DFT results

Task: estimate the DFT-r2SCAN result for AgPdO2 (space group Pmna).
Answer: effective mass of electrons along the crystallographic b axis 1.2 m_e, electron effective mass along a 1.9 m_e and c-axis electron effective mass 2.8 m_e

Task: estimate the r2SCAN+U result for O3-LCO.
Answer: m_e* (∥ ab) 1.6 m_e and c-axis electron effective mass 2.7 m_e

Task: estimate the DFT-r2SCAN result for PdCuNa2F8 (space group Cmmm).
Answer: c-axis electron effective mass 2.0 m_e and effective mass of electrons along the crystallographic b axis 48 m_e

Q: What does r2SCAN+rVV10 give for ordered CaI1.5Br0.5 (space group P-3m1)?
A: The m_e* (∥ ab) is 0.69 m_e and the c-axis electron effective mass is 3.4 m_e.

Task: estimate the r2SCAN+rVV10 result for C9H13N4NdO9 (space group P-1).
Answer: electron effective mass along a 3.3 m_e

Task: estimate the r2SCAN+rVV10 result for PaDy3Tl3S8 (space group R-3m).
Answer: m_e* (∥ ab) 1.5 m_e and c-axis electron effective mass 1.6 m_e

Task: estimate the DFT-r2SCAN result for FeK2P2S6 (space group P2_1/c).
Answer: effective mass of electrons along the crystallographic b axis 24 m_e, m_e* (11° from [100]) 30 m_e and electron mass 11° off the ab-plane normal 36 m_e

Task: estimate the DFT-r2SCAN result for Ti3ZnNa2O8 (space group R3m).
Answer: m_e* (∥ ab) 1.5 m_e and c-axis electron effective mass 10 m_e

Q: What does DFT-r2SCAN give for In5GaS7 (space group P21/m)?
A: The effective mass of electrons along the crystallographic b axis is 0.29 m_e, the m_e* along [10−1] is 0.36 m_e and the m_n* at 26° to the bc-plane normal is 0.61 m_e.

Q: What does DFT-r2SCAN give for Ca2Cu(PO4)2 (space group C2/m)?
A: The effective mass of electrons along the crystallographic b axis is 5.7 m_e and the m_e* (2° from [100]) is 10 m_e.

Q: What does r2SCAN+rVV10 give for ScYBr3 (space group C2/m)?
A: The effective mass of electrons along the crystallographic b axis is 1.1 m_e, the electron mass 4° off the ab-plane normal is 3.3 m_e and the m_e* (4° from [100]) is 4.5 m_e.

Q: What does DFT-r2SCAN give for KRb2Cs3F6 (space group C2/m)?
A: The electron mass 2° off the ab-plane normal is 0.48 m_e and the electron effective mass perpendicular to that direction is 0.44 m_e.